InCu2AgSe4 [No. 121], at the lattice parameters of AgCd2InSe4
functional: DFT (PBEsol)
average DOS within approximately ±0.2 eV of the Fermi level: 0.841 states/eV per atom